{"formula": "F-43m SiGe(110) on F-43m CuBr(110)", "xc": "HSE06", "remark": "not checked against measurements", "valence-band offset (SiGe minus CuBr) [eV]": 0.53, "conduction-band offset (SiGe minus CuBr) [eV]": -0.63}
{"formula": "AlGaAs2 (100) [P-4m2] [zincblende (110)]/CdSiAs2 (110) [I-42d] heterointerface", "xc": "HSE06", "remark": "not checked against measurements", "valence-band offset (AlGaAs2 minus CdSiAs2) [eV]": -0.06, "conduction-band offset (AlGaAs2 minus CdSiAs2) [eV]": 0.24}
{"formula": "AgGaTe2 (101) [I-42d]/Si (110) [Fd-3m] heterointerface", "xc": "r2SCAN+rVV10 with HSE06 band edges", "valence-band offset (AgGaTe2 minus Si) [eV]": 0.00386, "conduction-band offset (AgGaTe2 minus Si) [eV]": -0.0533}
{"formula": "BiInO3 (100) [Pna21]/Ge (110) [Fd-3m] heterointerface", "xc": "r2SCAN+rVV10 with HSE06 band edges", "valence-band offset (BiInO3 minus Ge) [eV]": -2.45}
{"formula": "LiI (100) [Fm-3m]/Na3As (0001) [P63/mmc] heterointerface", "xc": "r2SCAN+rVV10 with HSE06 band edges", "valence-band offset (LiI minus Na3As) [eV]": -2.33, "conduction-band offset (LiI minus Na3As) [eV]": 1.92}
{"formula": "P-4m2 InGaAs2(112) [zincblende (110)] on Fd-3m Ge(110), fit 3", "xc": "HSE06", "remark": "not checked against measurements", "valence-band offset (InGaAs2 minus Ge) [eV]": -0.42, "conduction-band offset (InGaAs2 minus Ge) [eV]": -0.55}
{"formula": "R3m BaTiO3(11-20) on Fd-3m Si(110)", "xc": "r2SCAN+rVV10 with HSE06 band edges", "valence-band offset (BaTiO3 minus Si) [eV]": -3.15, "conduction-band offset (BaTiO3 minus Si) [eV]": -0.602}
{"formula": "HfO2 (001) [P42/nmc]/K2PtCl6 (100) [Fm-3m] heterointerface", "xc": "r2SCAN+rVV10 with HSE06 band edges", "valence-band offset (HfO2 minus K2PtCl6) [eV]": -0.835, "conduction-band offset (HfO2 minus K2PtCl6) [eV]": 2.55}